DFT-r2SCAN gives cubic Rh<sub>7</sub>Fe<sub>9</sub> (Pm-3m, cubic) an Im ε<sub>inter</sub> at ħω = 3 eV of 21 and an Im ε<sub>inter</sub> at ħω = 5 eV of 6.7. DFT-r2SCAN gives face-centered cubic Nd an Im ε<sub>inter</sub> at ħω = 3 eV of 12 and an Im ε<sub>inter</sub> at ħω = 5 eV of 2.1. DFT-r2SCAN gives NiRh4Zn2Sn (P4/mmm) an Im ε<sub>inter</sub> at ħω = 0.5 eV of 34, an Im ε<sub>inter</sub> at ħω = 0.75 eV of 40, an Im ε<sub>inter</sub> at ħω = 1 eV of 40, an Im ε<sub>inter</sub> at ħω = 1.25 eV of 34, an Im ε<sub>inter</sub> at ħω = 1.5 eV of 29 and an Im ε<sub>inter</sub> at ħω = 2 eV of 24. r2SCAN+rVV10 gives Ba3Mg2Bi2Sb2 (C2/m) an Im ε<sub>inter</sub> at ħω = 0.5 eV of 1.1, an Im ε<sub>inter</sub> at ħω = 0.75 eV of 1.1, an Im ε<sub>inter</sub> at ħω = 1 eV of 1.3, an Im ε<sub>inter</sub> at ħω = 1.25 eV of 1.6, an Im ε<sub>inter</sub> at ħω = 1.5 eV of 2.2 and an Im ε<sub>inter</sub> at ħω = 2 eV of 7.1. DFT-r2SCAN gives A15 Ta<sub>3</sub>Sb an Im ε<sub>inter</sub> at ħω = 3 eV of 22 and an Im ε<sub>inter</sub> at ħω = 5 eV of 14. DFT-r2SCAN predicts that Pd4Pt5Cu2 (C2/m) has an Im ε<sub>inter</sub> at ħω = 0.5 eV of 205, an Im ε<sub>inter</sub> at ħω = 0.75 eV of 124, an Im ε<sub>inter</sub> at ħω = 1 eV of 71, an Im ε<sub>inter</sub> at ħω = 1.25 eV of 46, an Im ε<sub>inter</sub> at ħω = 1.5 eV of 33 and an Im ε<sub>inter</sub> at ħω = 2 eV of 20. DFT-r2SCAN predicts that LaAu6Al4 (P-6m2) has an Im ε<sub>inter</sub> at ħω = 3 eV of 13 and an Im ε<sub>inter</sub> at ħω = 5 eV of 6.1. DFT-r2SCAN gives tetragonal AlTaRh<sub>2</sub> (I4/mmm, tetragonal) an Im ε<sub>inter</sub> at ħω = 3 eV of 24 and an Im ε<sub>inter</sub> at ħω = 5 eV of 14. DFT-r2SCAN gives rhombohedral RhLi<sub>2</sub>Si<sub>2</sub> (R-3m, rhombohedral) an Im ε<sub>inter</sub> at ħω = 3 eV of 12 and an Im ε<sub>inter</sub> at ħω = 5 eV of 9.3. DFT-r2SCAN gives BaMg5 (P6/mmm) an Im ε<sub>inter</sub> at ħω = 3 eV of 6.0 and an Im ε<sub>inter</sub> at ħω = 5 eV of 1.3. DFT-r2SCAN gives orthorhombic ordered Ta<sub>0.5</sub>Nb<sub>0.5</sub>Mo<sub>3</sub> (Amm2, orthorhombic) an Im ε<sub>inter</sub> at ħω = 3 eV of 21 and an Im ε<sub>inter</sub> at ħω = 5 eV of 20. DFT-r2SCAN gives orthorhombic Nd<sub>2</sub>Li<sub>2</sub>Ge<sub>3</sub> (Cmcm, orthorhombic) an Im ε<sub>inter</sub> at ħω = 3 eV of 15 and an Im ε<sub>inter</sub> at ħω = 5 eV of 10. DFT-r2SCAN gives tetragonal TcNb<sub>2</sub>Ta<sub>2</sub> (I4/mmm, tetragonal) an Im ε<sub>inter</sub> at ħω = 0.5 eV of 71, an Im ε<sub>inter</sub> at ħω = 0.75 eV of 49, an Im ε<sub>inter</sub> at ħω = 1 eV of 28, an Im ε<sub>inter</sub> at ħω = 1.25 eV of 21, an Im ε<sub>inter</sub> at ħω = 1.5 eV of 26 and an Im ε<sub>inter</sub> at ħω = 2 eV of 24. DFT-r2SCAN gives hexagonal Ir<sub>2</sub>HfBa<sub>3</sub>O<sub>9</sub> (P6<sub>3</sub>/mmc, hexagonal) an Im ε<sub>inter</sub> at ħω = 0.5 eV of 1.1, an Im ε<sub>inter</sub> at ħω = 0.75 eV of 2.1, an Im ε<sub>inter</sub> at ħω = 1 eV of 3.9, an Im ε<sub>inter</sub> at ħω = 1.25 eV of 3.4, an Im ε<sub>inter</sub> at ħω = 1.5 eV of 1.5 and an Im ε<sub>inter</sub> at ħω = 2 eV of 4.0. DFT-r2SCAN predicts that orthorhombic AlFe<sub>4</sub>V<sub>3</sub> (Pmmm, orthorhombic) has an Im ε<sub>inter</sub> at ħω = 0.5 eV of 82, an Im ε<sub>inter</sub> at ħω = 0.75 eV of 52, an Im ε<sub>inter</sub> at ħω = 1 eV of 35, an Im ε<sub>inter</sub> at ħω = 1.25 eV of 29, an Im ε<sub>inter</sub> at ħω = 1.5 eV of 25 and an Im ε<sub>inter</sub> at ħω = 2 eV of 18. DFT-r2SCAN gives orthorhombic V<sub>3</sub>ZrC (Pnma, orthorhombic) an Im ε<sub>inter</sub> at ħω = 0.5 eV of 79, an Im ε<sub>inter</sub> at ħω = 0.75 eV of 49, an Im ε<sub>inter</sub> at ħω = 1 eV of 36, an Im ε<sub>inter</sub> at ħω = 1.25 eV of 31, an Im ε<sub>inter</sub> at ħω = 1.5 eV of 28 and an Im ε<sub>inter</sub> at ħω = 2 eV of 23.